First-principles data

[r²SCAN+rVV10] C16H16O4S (P-1, triclinic): avg. Bader charge (C) = 0.24 e, avg. Bader charge (H) = 0.05 e, avg. Bader charge (O) = -1.19 e, avg. Bader charge (S) = 0.12 e
[r²SCAN+U] mawbyite (PbFe2(AsO4)2(OH)2), at T = 300 K: median mean free path Λ of thermal energy carriers = 6.0 nm, median heat-carrier speed = 2.2 km/s, median τph (heat carriers) = 4.1 ps
[optB88-vdW] FeSn4 (P4/mcc, tetragonal), biaxial ε∥ = +0.5%, (001) plane: electronic density of states near the Fermi level (within about 0.2 eV) = 0.433 states/eV per atom
[r2SCAN meta-GGA] ScPd6As (P4/mmm, tetragonal): cell volume per atom = 15.4 Å³/atom
[r2SCAN meta-GGA] Mg4Ag (R-3m, rhombohedral): hyperbolic bandwidth = 0.00 eV, avg. Im ε_inter for λ from 800 to 2500 nm = 55
[r2SCAN meta-GGA] Ra2MgRuO6 (Fm-3m, cubic): ruthenium electric field gradient (Vzz) = -6.02 ×10²¹ V/m², Ru-site field-gradient asymmetry parameter = 0.00, size of the Ru NMR quadrupolar coupling CQ = 67.0 MHz, highest NQR transition frequency for Ru = 20.1 MHz, oxygen electric field gradient (Vzz) = 6.02 ×10²¹ V/m², O-site field-gradient asymmetry parameter = 0.38
[r²SCAN+U] FePt2SbO8 (Cmmm, orthorhombic): B0 = 233 GPa
[PBEsol+DMFT] Pt7Ni (Fm-3m): maximum PM-phase persistent d-shell moment = 0.797 Bohr magnetons, max. instantaneous d moment = 1.052 Bohr magnetons
[HSE06 hybrid DFT] melt-quenched amorphous SiO2, phosphorus-for-silicon substitution (P_Si) (remark: this method failed its lab check; a learned potential made the glass; HSE06 spreads holes too much in silica): σ of ε(+1/0) − E_VBM over sites = 0.28 eV, σ of ε(0/-1) − E_VBM over sites = 0.50 eV, σ of ε(+1/-1) − E_VBM over sites = 0.31 eV
[r2SCAN meta-GGA] HfZr5 (P6/mmm, hexagonal): B0 = 100 GPa
[r2SCAN meta-GGA] wurtzite aluminium nitride (P6_3mc, hexagonal), magnesium–magnesium defect pair (Mg_Al–Mg_Al): E(+1/0) - E_VBM = -0.22 eV, E(0/-1) - E_VBM = 0.20 eV, E(-1/-2) - E_VBM = 1.14 eV
[r²SCAN+DMFT at 600 K with a fixed double counting, paramagnetic] LuFeB4 (Pbam, orthorhombic): DMFT gap in the paramagnetic phase = 0.0 eV, m*/m_band (DMFT) = 1.26, DMFT Sommerfeld coefficient Cel/T per formula unit = 4.1 mJ/(mol K²), maximum instantaneous local moment along a single axis (DMFT) = 1.63 Bohr magnetons, max. long-lived local moment mz (DMFT, PM phase) = 0.19 Bohr magnetons
[HSE06 with spin–orbit coupling] RbNaTiO3 (C2/c, monoclinic), p-type transport: Seebeck coefficient (1e+18 cm⁻³ doping, 900 K) = 880 uV/K, Seebeck coefficient (1e+19 cm⁻³ doping, 900 K) = 682 uV/K, Seebeck coefficient (1e+20 cm⁻³ doping, 900 K) = 483 uV/K, Seebeck coefficient (1e+21 cm⁻³ doping, 900 K) = 287 uV/K
[r2SCAN meta-GGA] Sr3NiGa3 (C2/m): single-crystal elastic constant C11 = 45.5 GPa, single-crystal elastic constant C12 = 24.2 GPa, single-crystal elastic constant C13 = 28.1 GPa, single-crystal elastic constant C22 = 50.6 GPa, single-crystal elastic constant C23 = 35.9 GPa, single-crystal elastic constant C33 = 68.6 GPa
[r2SCAN meta-GGA] NiP4 (P2_1/c, monoclinic): L* value = 67, redness (a*) = 1, b* (CIELAB color) = -6, CIE 1976 a,b chroma = 6
[r2SCAN meta-GGA] Hf4C2BiTe (P-6m2, hexagonal): imaginary part of the interband dielectric function at 3 eV = 10, imaginary part of the interband dielectric function at 5 eV = 13
[evGW@r²SCAN] Rb2KAg3Sb2 (R-3m, rhombohedral): computed electronic band gap = 2.08 eV
[r²SCAN shifted to the HSE06 gap] K2Be3SiAs4 (C222): na(589 nm) = 3.01, real part of the refractive index for E ∥ b at 589 nm = 2.76, nc(589 nm) = 3.01
[HSE06 hybrid DFT] calcium erbium sulfide (Pnma, orthorhombic): electronic part of the relative permittivity (εel) = 5.34, refraction index = 2.31, birefringence = 0.097, normal-incidence reflectivity from ε∞ = 0.157, αe = 22.9 Å³ per formula unit
[r2SCAN meta-GGA] Y6CoAu2 (P2_1/c, monoclinic): magnetization M = 0.00 μB per atom
[r2SCAN meta-GGA] Ca2NpPuP4 (P2/m, monoclinic): Np-projected spin moment magnitude from a calculation with spin-orbit coupling = 2.84 Bohr magnetons, Pu-projected spin moment magnitude from a calculation with spin-orbit coupling = 4.02 Bohr magnetons, P-projected spin moment magnitude from a calculation with spin-orbit coupling = 0.12 Bohr magnetons
[r²SCAN+rVV10] Y5Sb4S (I4/m): imaginary part of the interband dielectric function at 3 eV = 9.9, imaginary part of the interband dielectric function at 5 eV = 9.8
[r2SCAN meta-GGA] Ti4ZnGa3 (Fmmm, orthorhombic): real part of the dielectric constant at a wavelength of 633 nm = 2.4, ε″(633 nm) = 17
[r²SCAN with HSE06 band edges] La2ZnPdO6 (P2_1/c, monoclinic), oxygen interstitial (O_i), chemical potentials set by the host's decomposition products (remark: further charges may be stable): defect formation enthalpy with the Fermi energy at midgap = 2.67 eV